Simulation summary

## Ag5Zn2Sn (Immm)
r2SCAN results
electric field gradient Vzz at Zn: 3.39 ×10²¹ V/m²
quadrupole asymmetry parameter for zinc: 0.96
absolute value of eQV_zz/h at the zinc nucleus: 10.0 MHz
frequency of the uppermost Zn NQR line: 2.67 MHz
electric field gradient Vzz at Sn: 2.37 ×10²¹ V/m²
quadrupole asymmetry parameter for tin: 0.14

## In₄SnTe₃ (I4/mcm, tetragonal)
r2SCAN+rVV10 results
electric field gradient Vzz at In: -6.60 ×10²¹ V/m²
absolute value of eQV_zz/h at the indium nucleus: 123 MHz
frequency of the uppermost In NQR line: 20.5 MHz
quadrupole asymmetry parameter for tin: 0.00

## Rb₃NbBr₈ (P6₃mc, hexagonal)
r2SCAN+rVV10 results
electric field gradient Vzz at Rb: -4.86 ×10²¹ V/m²
quadrupole asymmetry parameter for rubidium: 0.07
absolute value of eQV_zz/h at the rubidium nucleus: 15.7 MHz
frequency of the uppermost Rb NQR line: 7.84 MHz
electric field gradient Vzz at Nb: -1.34 ×10²¹ V/m²
quadrupole asymmetry parameter for niobium: 0.00

## Ca₂CuSi₃ (Fmmm, orthorhombic)
r2SCAN results
electric field gradient Vzz at Cu: 5.32 ×10²¹ V/m²
quadrupole asymmetry parameter for copper: 0.02
absolute value of eQV_zz/h at the copper nucleus: 28.3 MHz
frequency of the uppermost Cu NQR line: 14.1 MHz

## C20H20Cl2CoN4O10 (P-1)
r2SCAN+rVV10 results
electric field gradient Vzz at Co: -12.3 ×10²¹ V/m²
quadrupole asymmetry parameter for cobalt: 0.19
absolute value of eQV_zz/h at the cobalt nucleus: 125 MHz
frequency of the uppermost Co NQR line: 26.7 MHz
electric field gradient Vzz at Cl: 1.38 ×10²¹ V/m²
quadrupole asymmetry parameter for chlorine: 0.15

## C₇H₆ClNO₂ (P1̄, triclinic)
r2SCAN+rVV10 results
electric field gradient Vzz at N: -9.47 ×10²¹ V/m²
quadrupole asymmetry parameter for nitrogen: 0.17
absolute value of eQV_zz/h at the nitrogen nucleus: 4.68 MHz
frequency of the uppermost N NQR line: 3.71 MHz
electric field gradient Vzz at Cl: 34.1 ×10²¹ V/m²
quadrupole asymmetry parameter for chlorine: 0.18

## Mg₂ScUN₄ (P2/m, monoclinic)
r2SCAN results
electric field gradient Vzz at Sc: -2.16 ×10²¹ V/m²
quadrupole asymmetry parameter for scandium: 0.69
absolute value of eQV_zz/h at the scandium nucleus: 11.5 MHz
frequency of the uppermost Sc NQR line: 2.34 MHz

## Ba₂Zn₂In (Immm, orthorhombic)
r2SCAN results
electric field gradient Vzz at Ba: 0.94 ×10²¹ V/m²
quadrupole asymmetry parameter for barium: 0.54
absolute value of eQV_zz/h at the barium nucleus: 5.38 MHz
frequency of the uppermost Ba NQR line: 2.82 MHz
electric field gradient Vzz at Zn: 4.65 ×10²¹ V/m²
quadrupole asymmetry parameter for zinc: 0.90